{"compound": "magnesium zinc telluride (MgZnTe2)", "space_group": "P-4m2, No. 115", "method": "r²SCAN and r²SCAN+rVV10", "remark": "signs depend on the cell's orientation", "bare electronic contribution to r13 [pm/V]": 2.50, "bare electronic contribution to r51 [pm/V]": 2.56}
{"compound": "zinc aluminum selenide (ZnAl2Se4)", "space_group": "I-4, No. 82", "method": "DFT (r2SCAN)", "remark": "signs depend on the cell's orientation", "bare electronic contribution to r41 [pm/V]": -1.84, "bare electronic contribution to r63 [pm/V]": -1.84, "bare electronic contribution to r51 [pm/V]": 0.19, "bare electronic contribution to r13 [pm/V]": 0.19}
{"compound": "SeS", "space_group": "C2, No. 5", "method": "r²SCAN and r²SCAN+rVV10", "remark": "signs depend on the cell's orientation", "bare electronic contribution to r61 [pm/V]": 3.43, "bare electronic contribution to r12 [pm/V]": 3.46, "bare electronic contribution to r63 [pm/V]": 3.33, "bare electronic contribution to r41 [pm/V]": 1.78, "bare electronic contribution to r22 [pm/V]": 1.05, "bare electronic contribution to r52 [pm/V]": 1.88}
{"compound": "LaBiCu2O2S2", "space_group": "P4mm, No. 99", "method": "DFT (r2SCAN)", "remark": "signs depend on the cell's orientation", "bare electronic contribution to r51 [pm/V]": -4.26, "bare electronic contribution to r13 [pm/V]": -3.70, "bare electronic contribution to r33 [pm/V]": 3.09}